First-principles data

dizirconium silicide in P-62m | PET-MAD-S 1.6 (machine-learned potential) | cell volume: 179.0 Å³ | number of atoms in the cell: 9